Calculated properties

Calculations on CeP6Si2 (space group Cmc21) with r²SCAN yield an average volume per atom of 20.7 Å³ per atom. With r²SCAN, we obtain for the (0001) surface of ScMn6Ge6 (space group P6/mmm) (ending in 2 Ge over Ge and, on the other side, ending in Ge over 3 Mn) a mean surface energy γ of 1.57 J m⁻² and a mean tensile surface stress τ (in-plane average) of 1.6 N/m. Calculations on Ni2Cu3Zn3 (space group P-62m) with r²SCAN yield a minimum nickel–zinc bond distance d_min of 2.41 Å and a minimum nickel–copper bond distance d_min of 2.58 Å. With HSE06 + SOC, we obtain for AgInMgSe3 (space group Cm) an electrical conductivity per relaxation time σ/τ of the undoped material in its most conductive direction at 900 K of 0.0061 ×10¹⁸ per Ω m s, an undoped conductivity-to-relaxation-time ratio in the second most conductive principal direction at 900 K of 0.0036 ×10¹⁸ per Ω m s and an electrical conductivity divided by relaxation time (undoped, third-best conducting axis, 900 K) of 0.0030 ×10¹⁸ per Ω m s. With r²SCAN shifted to the HSE06 gap, we obtain for Li4Ca3Mn2N6 (space group C2/m) a calculated onset–gap separation (E_onset − E_gap) of 0.10 eV, an optical absorption edge at 10 μm⁻¹ (direct transitions only) of 1.33 eV, a direct absorption coefficient at 589 nm of 18 per μm and an ideal PCE at 0.5 μm absorber thickness (direct transitions only) of 29.9 %. With r²SCAN+rVV10, we obtain for BiInPd (space group Cmcm) a formation energy from the elements of -0.32 eV per atom. Calculations on C3KO3 (space group Fddd) with r²SCAN + SOC (remark: The undoped crystal's own electrons and holes change the coefficient by 10 μV/K or more up to 10¹⁸ per cm³ at 900 K, and the second set's often at heavier doping and lower temperature too. Those values hang on the gap, and on giving electrons and holes the same relaxation time. r2SCAN usually makes a gap too narrow. HSE06 gives these bands a gap of 1.79 eV; The holes are so heavy that they may hop rather than move in bands, which the calculation assumes) yield a S_undoped(900 K) of 14 μV K⁻¹. Calculations on C on O's site in Cu2WO4 (space group P-1) (site 2i at 0.13 0.66 0.6, in the growth that favours it most) with r²SCAN with HSE06 band edges yield a formation energy at the VBM for charge state 0 of 5.30 eV, a formation energy at the VBM for charge state -1 of 6.24 eV and a formation energy at the VBM for charge state -2 of 7.98 eV. Calculations on PdSeTl (space group C2/m) with r²SCAN+rVV10 yield a centre of gravity of the occupied Se 4p states with respect to the Fermi energy of -3.22 eV. Calculations on B4 MgSe with r²SCAN and r²SCAN+rVV10 yield a high-frequency dielectric constant ε_∞ of 4.24, an ionic dielectric constant of 2.43, a refractive index n of 2.06, an optical anisotropy Δn of 0.024, a reflectivity below the band gap of 0.120 and an electronic dipole polarizability of 6.45 Å³ per formula unit. In experiments on MgSe (phase not stated), the refractive index is 2.42 (at 589 nm). In experiments on MgSe (rock salt, Fm-3m), the electronic permittivity is 5.9. With r²SCAN, we obtain for ordered K0.5Na1.5ZrSe3 (space group C2/m) a non-SOC r2SCAN band gap of 1.86 eV. Calculations on Br9K3Ti2 (space group P21) with r²SCAN+U+rVV10 yield a mean atoms-in-molecules (AIM) basin volume for K of 23.1 Å^3, a mean atoms-in-molecules (AIM) basin volume for Ti of 10.2 Å^3 and a mean atoms-in-molecules (AIM) basin volume for Br of 37.9 Å^3. Calculations on ordered CdSe0.125Te0.875 (space group Pmm2) with GGA-PBEsol yield an average volume per atom of 33.4 Å³ per atom. Calculations on gamma-ZrP (Zr(H2PO4)(PO4)·2H2O) with r²SCAN yield an index of refraction (polarization at polar angle 1° from z, azimuth 0° from x) of 1.556, a refractive index for polarisation parallel to the b-axis of 1.572 and an index of refraction (polarization at polar angle 89° from z, azimuth 180° from x) of 1.617. Calculations on K2NaLiSe2 (space group P-4m2) with r²SCAN yield an average high-frequency dielectric constant of 3.603, a zero-frequency electronic refractive index (directional average) of 1.898 and a signed birefringence (n_ε − n_ω) of -0.017. With r²SCAN, we obtain for S4Y3 (space group Cmmm) a minimum yttrium–sulfur bond distance d_min of 2.73 Å. Calculations on Co2GeO3 (space group P-1) (at 300 K) with r²SCAN+U yield a phononic part of the thermal conductivity for heat flow along the crystallographic a axis of 4.7 W m-1 K-1, a κ_L along b of 3.7 W m-1 K-1 and a κ_L,c of 5.4 W m-1 K-1. Calculations on GaNi2Pd (space group P4/mmm) (-1.6% biaxial strain in the (110) plane) with r²SCAN yield a strain along the (110) plane normal of 1.439 %. With BEEF-vdW, we obtain for B2La2N2PdRh (space group C2) (remark: doubtful: it includes the strain energy of another functional's geometry) an energy relative to the P-4m2 ordering of -7.060 meV atom⁻¹. Calculations on C13H20BrNO4 (space group P-1) with r²SCAN+rVV10 yield a main component V_zz of the EFG tensor at N of -8.15 ×10²¹ V/m², an EFG asymmetry parameter η at the N site of 0.14, an abs(C_Q) for N of 4.03 MHz, a max. NQR freq. (N) of 3.16 MHz, a main component V_zz of the EFG tensor at Br of 67.8 ×10²¹ V/m² and an EFG asymmetry parameter η at the Br site of 0.02. Calculations on AgPd2Sn2 (space group P-3m1) with GGA-PBEsol yield a density of states N(E) averaged over approximately E_F ± 0.2 eV of 0.304 states/eV per atom, an unscreened plasma energy averaged over polarisation directions of 5.386 eV, a bare in-plane plasma frequency ω_p,ab of 5.483 eV, a Drude ħω_p (c-axis component) of 5.186 eV, a product of resistivity and electron mean free path, averaged over directions of 15.15 10⁻¹⁶ Ω m² and a ρλ perpendicular to the c-axis of 14.55 10⁻¹⁶ Ω m². With r²SCAN+rVV10, we obtain for C10H9ClN2O4 (space group Pc) an E_hull of 543 meV atom⁻¹, a cohesion energy of 4.70 eV per atom and a ρ of 1.67 g/cm3. Calculations on BaCsF6Hg (space group Imma) with r²SCAN yield a per-atom electron population of the occupied Cs(5p) states of 6.0, a centre of gravity of the occupied Cs 5p states with respect to the top of the valence band of -5.01 eV, a per-atom electron population of the occupied Ba(5p) states of 5.9, a centre of gravity of the occupied Ba 5p states with respect to the top of the valence band of -8.96 eV, a per-atom electron population of the occupied Hg(5d) states of 9.5 and a centre of gravity of the occupied Hg 5d states with respect to the top of the valence band of -4.86 eV. Calculations on BaIn2Pd2 (space group P4/nmm) with r²SCAN yield an imaginary part of the interband dielectric function at 3 eV of 6.4 and an imaginary part of the interband dielectric function at 5 eV of 4.1.